Simulation summary

monoclinic Rb3Ba2RuO6 (C2/m) by DFT-r2SCAN => effective hole mass parallel to a 2.6 m₀, out-of-plane hole effective mass (⊥ ab) 50 m₀
rhombohedral RbOsCl6 (R-3m) by r²SCAN+rVV10 => mh* (ab plane) 6.3 m₀, mh* along c 21 m₀
monoclinic Sr2CrWO6 (P21/c) by r²SCAN+U => hole effective mass at 3° from the c* axis 2.0 m₀, hole effective mass along b 5.5 m₀, mh* (3° from a) 5.8 m₀
tetragonal Ag6Se2S (P42/mnm) by DFT-r2SCAN => mh* (ab plane) 0.60 m₀, mh* along c 0.40 m₀
trigonal Tl2Al2Sb2O7 (P-3m1) by DFT-r2SCAN => mh* (ab plane) 8.5 m₀, mh* along c 7.5 m₀
LiGaH4 (Cmcm) by DFT-r2SCAN => effective hole mass parallel to a 0.81 m₀, mh* along c 1.3 m₀, hole effective mass along b 1.7 m₀
triclinic TlVI4 (P-1) by r²SCAN+U+rVV10 => hole mass mh at 14 degrees from [1−11] 0.34 m₀, m* of holes at 28° from the normal to (100) 1.1 m₀, hole mass mh at 12 degrees from [1−1−1] 4.7 m₀
monoclinic K5BiO5 (C2) by DFT-r2SCAN => mh* along c 1.8 m₀, hole effective mass perpendicular to the bc plane 49 m₀